| Formula | Space group | Functional | Remark | Result |
|---|---|---|---|---|
| Co2Ni2Cu3 | Cm | PBEsol+DMFT | - | γ 52.843 mJ/(mol K²) |
| La₂NiGa₇ | P4mm | r²SCAN | - | E_hull 15 meV per atom; cohesion energy 3.88 eV per atom; density of states at the Fermi level 0.22 per eV per atom; bare electronic specific heat coefficient γ 5.1 mJ/(mol K²); theoretical density 7.04 g cm⁻³ |
| Nb4GaC2P | P-6m2 | PBEsol+DMFT | - | γ 7.752 mJ/(mol K²) |
| Ti₄NiAg | P4/mmm | PBEsol+DMFT | - | γ 13.206 mJ/(mol K²) |
| Fe3Ti2Si | P-3m1 | PET-OMAD-S (machine-learned potential) | doubtful: differences from other cells or methods may come from unequal k-meshes, smearings or other settings | third-law entropy at 298.15 K 129.48 J/(mol K) |
| (ClO2)BF4 | Cc | r2SCAN+rVV10 | - | vib. entropy (50 K) 22.4 J/(mol K); vib. entropy (100 K) 64.0 J/(mol K); vib. entropy (200 K) 130.4 J/(mol K); vib. entropy (298 K) 180.8 J/(mol K); vib. entropy (600 K) 291.2 J/(mol K); vib. entropy (1000 K) 384.0 J/(mol K) |
| AgCuSn₂Te₄ | Fmm2 | r2SCAN+rVV10 | - | E_hull 109 meV per atom; cohesion energy 3.12 eV per atom; density of states at the Fermi level 0.21 per eV per atom; bare electronic specific heat coefficient γ 3.84 mJ/(mol K²); theoretical density 6.17 g cm⁻³; SOC-corrected formation energy -0.087 eV per atom |
| PbCuIrO₅ | C2/m | r2SCAN+U | - | E_hull 18 meV per atom; density of states at the Fermi level 0.16 per eV per atom; bare electronic specific heat coefficient γ 3.04 mJ/(mol K²); theoretical density 9.51 g cm⁻³; SOC-corrected formation energy -0.984 eV per atom |